When LaFe9Al2 in #127 is calculated with r2SCAN meta-GGA, the heat of formation is -0.02 eV per atom. When C15H14O2 in #2 is calculated with HSE06 hybrid DFT, the calculated electronic band gap is 3.26 eV.